DFT results

WC gives CdSnSTe (P21/m) (on the lattice of PbSnSTe) (remark: doubtful: the gap is so narrow that the bands may be crossed or inverted) a computed band gap of 0.11 eV. LDA gives Sn3VS2Se6 (P3m1) a density of states within about 0.4 eV of the Fermi level of 0.356 states/eV per atom, a spin polarisation near the Fermi level of 58.68 % and a largest spin moment on one atom of 1.271 μB. r²SCAN+rVV10 predicts that BiK3Te3 (P213) has a formation energy of -0.95 eV per atom. Boltzmann equation in the hybrid HSE06 predicts that SnZnCuAgTe4 (I-4) (temperature: 300) has a mean lattice thermal conductivity at 300 K by the Boltzmann equation in HSE06 of 3.41 W/(m K), a lattice thermal conductivity in its worst direction at 300 K by the Boltzmann equation in HSE06 of 2.86 W/(m K), a ratio of the best direction's lattice thermal conductivity to the worst's at 300 K by the Boltzmann equation in HSE06 of 1.29, a mean width of the phonons, as a share of their frequency, at 300 K by the Boltzmann equation in HSE06 of 2.10 % and a share of the lattice thermal conductivity that is tunnelling between modes at 300 K by the Boltzmann equation in HSE06 of 2.00 %. r²SCAN+rVV10 predicts that TcHF6 (P-1) has a field gradient Vzz (Tc) of 0.96 ×10²¹ V/m², a field gradient's asymmetry (Tc) of 0.72, a quadrupole coupling size (Tc) of 2.99 MHz, a highest NQR line (Tc) of 0.477 MHz, a field gradient Vzz (H) of 0.98 ×10²¹ V/m² and a field gradient's asymmetry (H) of 0.23. r²SCAN gives Mn2MoB4 (Immm) a bulk modulus of 260 GPa. r²SCAN+U+rVV10 predicts that C8H16Mn3N6O16 (P-1) has an electrons per atom (filled shells, Mn 3d) of 5.2, a band centre from the valence band top (filled shells, Mn 3d) of -2.47 eV, an electrons per atom (filled shells, C 2p) of 1.8, a band centre from the valence band top (filled shells, C 2p) of -6.38 eV, an electrons per atom (filled shells, O 2p) of 4.9 and a band centre from the valence band top (filled shells, O 2p) of -5.05 eV. HSE06 predicts that ordered AgIn0.5Ga0.5S2 (I-4) has a computed least direct gap of 1.85 eV, a computed band gap with spin-orbit coupling of 1.84 eV, a density of 4.71 g/cm³ and an energy above competing phases of 0 meV/atom. HSE06 gives interstitial Cu in amorphous Si2N2O (remark: this method missed its lab check in oxides; a learned potential made the glass) a standard deviation over sites of the vertical level above valence band (charge +2 to +1) of 0.23 eV, a standard deviation over sites of the vertical level above valence band (charge 0 to +1) of 0.64 eV, a standard deviation over sites of the vertical level above valence band (charge 0 to -1) of 0.49 eV and a standard deviation over sites of the vertical level above valence band (charge -1 to 0) of 0.79 eV. SevenNet-l3i5 (machine-learned potential) predicts that Mn4WZr (F-43m) has a lowest optical phonon at the zone centre (negative if imaginary) of 109.3 cm⁻¹. r²SCAN+U gives Cu3Sr2BaO6 (P4/mmm) a quadrupole coupling size (Sr) of 26.5 MHz and a highest NQR line (Sr) of 4.42 MHz. r²SCAN+rVV10 predicts that ML MoSSe (S side down) on a Zn (0001) electrode has a unrelaxed work of separation of 0.522 J/m², a spacing of 3.03 Å, a work function of the contact of 4.191 eV and a change of vacuum level on adding the sheet of -0.256 eV.